DFT results

orthorhombic FeCoNi2 (Pmm2, #25) | WC (remark: another spin order may be lower) | magnetic moment: 5.58 μB per formula unit
Hg2Cd3TeS4 (I-4m2) | r2SCAN+rVV10 | net magnetic moment: 0.00 μB per formula unit
trigonal In2Ge2Te5 (P312, #149) | r2SCAN+rVV10 | net magnetic moment: 0.00 μB/formula unit
alpha-ScO(OH) (Pnma) | DFT-r2SCAN | net magnetisation per formula unit: 0.00 μ_B
rhombohedral Li4BiSe2I3 (R-3m, #166) | r2SCAN+D4 | total magnetic moment per formula unit: 0.00 μB
cubic Sc4FeRh3 (Im-3m, #229) | DFT-r2SCAN (remark: the magnetic order is undecided) | net moment: 0.00 μB/formula unit
Rb2UNpSe6 (Fm-3m) | r2SCAN+rVV10 | magnetic moment: 3.0 μB/formula unit
spinel ZnGa2O4 (Fd-3m) | DFT-r2SCAN | net magnetic moment: 0.00 μB/formula unit
L21 GdAg2In | DFT-HSE06 (remark: other calculations of this phase find no net moment) | net magnetisation per formula unit: 7.26 μ_B
Sc5GeTe4 (R-3m) | DFT-r2SCAN | magnetic moment: 0.00 μB/formula unit
D019 Fe3Ge | DFT (LDA) | magnetic moment: 5.81 μB/formula unit
hexagonal HfNbN2 (P63/mmc, #194) | DFT-r2SCAN | total spin moment: 0.00 μB/formula unit
triclinic SnSe3 (P1, #1) | r2SCAN+rVV10 | total magnetic moment per formula unit: 0.00 μB
tetragonal Ir2CuP2Cl (I4/mmm, #139) | DFT-r2SCAN | magnetic moment: 0.00 μB/formula unit
monoclinic tetraphosphorus octaoxide (C2/c, #15) | r2SCAN+rVV10 | magnetic moment: 0.00 μB/formula unit
cubic Co3PdN (Pm-3m, #221) | vdW-DF-cx | net magnetic moment: 4.97 μB/formula unit
tetragonal Zn11Pb (I41/amd, #141) | DFT-r2SCAN | total magnetic moment per formula unit: 0.00 μB
rock-salt uranium monoantimonide | HISS (remark: another spin order may be lower) | magnetic moment per formula unit: 2.93 μB
orthorhombic VFeRhPt (Pmmm, #47) | OFR2 (remark: doubtful) | magnetic moment per formula unit: 1.70 μB
rhombohedral GeVO2 (R-3m, #166) | DFT-r2SCAN | total spin moment per formula unit: 0.00 μB
orthorhombic barium dibromide (Pbcm, #57) | r2SCAN+rVV10 | net magnetic moment: 0.00 μB/formula unit
tetragonal CsFeOSe (P41, #76) | DFT-r2SCAN | magnetic moment per formula unit: 0.00 μB
β-BaZn2As2 (I4/mmm, #139) | r2SCAN+rVV10 | total spin moment: 0.00 μB/formula unit
MgSn2As2 (R-3m) | DFT-r2SCAN | magnetic moment: 0.00 μB/formula unit